First-principles data

When Sc4Se5S [C2/m] is calculated with r²SCAN, the total spin moment is 0.00 μB/formula unit.